Sr2TaO3N [Cmcm]
functional: r2SCAN
remark: has imaginary modes; without LO-TO splitting
maximum zone-center phonon frequency (no LO-TO splitting): 994 1/cm